DFT results

When NiZrGeAs (P4/nmm, #129) (P = 2 GPa) is calculated with PBEsol, the (V − V_0)/V_0 is -1.353 %.